DFT results

Task: estimate the r2SCAN result for L21 AlTaFe₂ (at a temperature of 600 K).
Answer: cubic forces at classical thermal displacements percent of harmonic 12, four phonon percent of heat carrying phonons scattering 3 and tunnelling percent of conductivity 1

Task: estimate the r²SCAN+rVV10 result for Bi₆PdIr (R3̄).
Answer: reflectance (450 nm) 65 %, reflectance (550 nm) 70 %, reflectance (633 nm) 72 % and reflectance (650 nm) 73 %

Q: What does r2SCAN give for RhZrGe (P6̄2m)?
A: The mean interband ε2 from 800 to 2500 nm is 27.

Q: What does r2SCAN give for a Ta₄FeS₈(0001) slab (P6₃/mmc) (alternative slab cut)?
A: The surface energy is 0.51 J/m2.

Task: estimate the EAM (force field) result for Cu₂AgNi (P2/m) (remark: without LO-TO splitting).
Answer: top optical phonon 252 cm-1

Q: What does r2SCAN give for SnCu₃ (P6₃/mmc)?
A: The mean Bader charge (Cu) is -0.07 e and the mean Bader charge (Sn) is 0.21 e.

Q: What does HSE06 give for Cr₃Mn₃S₈ (R3̄m)?
A: The theoretical gap of one spin is 2.64 eV.

Task: estimate the r2SCAN result for V4Mo2Ge3C3 (C2/c).
Answer: plasma frequency 4.11 eV, rms Fermi velocity 3.38 ×10⁵ m/s, resistivity times mean free path 10.9 ×10⁻¹⁶ Ω m², lowest plasma frequency 3.71 eV, highest plasma frequency 4.34 eV and resistivity times mean free path along best axis 10.0 ×10⁻¹⁶ Ω m²

Q: What does r²SCAN+U+rVV10 give for FePdBr5 (C2/c)?
A: The energy above hull is 126 meV/atom and the density is 4.34 g/cm³.

Task: estimate the HSE06 + spin-orbit coupling result for holes in BeSnAsP (I212121).
Answer: highest power factor over relaxation time (with a coefficient of at least 100 microvolt per K, 300 K) 5.7 ×10¹⁰ W/(m K² s) and highest power factor over relaxation time (with a coefficient of at least 100 microvolt per K, 600 K) 27 ×10¹⁰ W/(m K² s)

Q: What does r²SCAN with HSE06 band edges give for the interface between crystalline Mo₃NbN₄ and a-HfSiO₄ (remark: a learned potential made the glass; doubtful)?
A: The hole barrier is 4.715 eV.

Task: estimate the r²SCAN+rVV10 result for a-Se₀.₄₅Ge₀.₃As₀.₂₅ (remark: a learned potential made the glass).
Answer: density 4.57 g/cm³

Q: What does PBEsol give for GaAl₃Mg₂O₈ (R3̄m)?
A: The mean electronic relative permittivity is 3.274, the long-wavelength refractive index (mean over directions) is 1.810 and the birefringence (extraordinary less ordinary index) is 0.036.

Task: estimate the r2SCAN result for Sn₂Pb₂MgTe₅ (Imm2).
Answer: lowest optical phonon at the zone centre (negative if imaginary) -48.71 cm⁻¹

Q: What does r2SCAN give for a small electron polaron in LiH (Fm3̄m) (remark: no self-trapped carrier was found)?
A: The trapping energy is 0.00 eV.

Q: What does r²SCAN+rVV10 give for pyrite-type RuTe₂(110) deposited on antiperovskite K₃AuO(110)?
A: The work of separation is 0.76 J/m², the shortest distance across is 1.97 Å and the interface dipole is 3.10 eV.

Q: What does r2SCAN give for Ti (P6₃/mmc)?
A: The net moment is 0.05 μB/atom.

Q: What does r2SCAN give for AsPO₅ (C2/c)?
A: The electronic permittivity is 3.28, the ionic permittivity is 5.60, the refractive index is 1.81, the birefringence is 0.075, the reflectance below the gap is 0.083 and the electronic polarisability is 7.67 Å³ per formula unit.

Task: estimate the r²SCAN with HSE06 band edges result for Hᵢ in BiAgF₄ (P4/mmm) (at the chemical potential limit most favorable to the defect).
Answer: formation energy with Fermi level at valence band top (charge -1) 5.38 eV

Q: What does r2SCAN give for GaNiPd₂ (P4/mmm)?
A: The longitudinal speed of sound in a polycrystal is 5.065 km/s, the transverse speed of sound in a polycrystal is 2.474 km/s and the elastic Debye temperature is 346.9 K.

Task: estimate the r2SCAN result for BiB₂O₄F (P3₂).
Answer: energy of formation -2.37 eV/atom

Task: estimate the r²SCAN+U result for Fe₂Ca₂O₅ (Pnma).
Answer: gap slope with pressure -23.1 meV/GPa, theoretical gap slope with log volume 3.17 eV, theoretical least direct gap slope with log volume 2.61 eV, log moment slope with log volume 0.09 and hydrostatic bulk modulus 138 GPa

Task: estimate the HSE06 + spin-orbit coupling result for the In₀.₂₅Al₀.₇₅As₀.₃₇₅P₀.₆₂₅/AlGaAs (68.75% Al) heterojunction, pseudomorphic on GaAs(001).
Answer: hole barrier from the first layer into the second -0.273 eV, theoretical first layer's gap 1.984 eV and theoretical second layer's gap 1.954 eV

Q: What does r2SCAN give for GdBCO (Cu₃GdBa₂O₇)?
A: The log moment slope with log volume is 0.12 and the hydrostatic bulk modulus is 122 GPa.
Experiment gives Cu3GdBa2O7 (Pmmm) a bulk modulus of 155 GPa (powder, oxygen-deficient O7-δ, high-pressure X-ray diffraction).

Task: estimate the r2SCAN result for La12RuIr6 (R-3).
Answer: mean Bader charge (La) 1.22 e, mean Bader charge (Ru) -1.81 e and mean Bader charge (Ir) -2.13 e

Task: estimate the r²SCAN with HSE06 band edges result for In on BAs(110) (remark: this method failed a lab check: a barrier's change between two contacts on one III–V crystal; this method failed a lab check: a barrier's change between two nitrides or other such compounds on Si or Ge).
Answer: electron barrier 1.55 eV and hole barrier 0.214 eV

Q: What does r²SCAN+U give for MoCuF₆ (P1̄)?
A: The field gradient Vzz (Cu) is -20.4 ×10²¹ V/m², the field gradient's asymmetry (Cu) is 0.92, the quadrupole coupling size (Cu) is 109 MHz, the highest NQR line (Cu) is 61.4 MHz, the field gradient Vzz (Mo) is -10.8 ×10²¹ V/m² and the field gradient's asymmetry (Mo) is 0.78.

Task: estimate the r2SCAN result for TaRuRhO₆ (P4₂nm).
Answer: theoretical band gap 0.50 eV

Q: What does r²SCAN+rVV10 give for a randomly substituted solid solution of GaTeSe (75% Se) (P6₃/mmc)?
A: The energy of formation is -0.60 eV/atom.

Task: estimate the r2SCAN result for a-Si₀.₈₂Sr₀.₁₂Mg₀.₀₆Ox (remark: a learned potential made the glass).
Answer: formation energy -2.971 eV/atom

Task: estimate the PBE0 result for Al_Hf-Mg_Hf in baddeleyite-type HfO₂.
Answer: binding energy (positive if they attract) (Al_Hf(-1) + Mg_Hf(-2) → Al_Hf–Mg_Hf(-3)) -0.18 eV

Task: estimate the r²SCAN+rVV10 result for Ag(111) on LaAlO3(10−14) (rhombohedral perovskite structure) (remark: this method failed a lab check: a work of adhesion's change between two substrates).
Answer: work of separation 0.77 J/m², work of adhesion (at most twice the metal's surface energy) 0.77 J/m² and contact angle 112 degrees